Computed values

formula, space group, case, method, lattice specific heat at 298 K in the harmonic approximation (r2SCAN) [J/(mol K)]
K2Sn2O3, R32, element: K, "r2SCAN, harmonic, at constant volume", 154.7
YPb, Cmcm, -, "r2SCAN, harmonic, at constant volume", 48.8
ZrZnGa2, P4/mmm, -, "r2SCAN, harmonic, at constant volume", 94.8
LiICl4, P-1, -, "r2SCAN+D4, harmonic, at constant volume", 141.0